Calculations on Ni₃Sn₄ in which Ag and Pb respectively replace 3 of 9 Ni and 6 of 12 Sn atoms with r2SCAN (remark: it fails the test of stability) yield a volume change on forming from the elements of -6.39 %, a heat of formation of -0.0293 eV/atom and an energy above competing phases of 0.12 eV/atom.

Calculations on Ti3NiS6 (space group R-3) with PBEsol+DMFT yield an electronic heat capacity coefficient γ of 11.94 mJ/(mol K²). In the lab, Ni0.3333TiS2 (alloy) shows a Sommerfeld coefficient of 10 mJ/(mol K²).

With r2SCAN, we obtain for MgAg₇Al₄ (space group P3̄m1) an energy above hull of 28 meV/atom, a cohesive energy of 3.07 eV/atom, a states at Fermi level of 0.20 per eV per atom, an unenhanced Sommerfeld coefficient of 5.8 mJ/(mol K²) and a density of 7.41 g/cm³.

With r2SCAN, quasi-harmonic to first order, at constant pressure, with the electrons' part, if any, we obtain for LaRh₂P₂ (space group P4/nmm) a heat capacity at constant pressure at 300 K by r2SCAN of 119.0 J/(mol K).